Simulation summary

amorphous W–Zr–B (51 at.% W, 13 at.% Zr and 36 at.% B) was studied in r²SCAN (remark: a learned potential made the glass), where its harmonic heat capacity (500 K) equals 0.210 J/(g K) and its harmonic heat capacity (600 K) equals 0.215 J/(g K).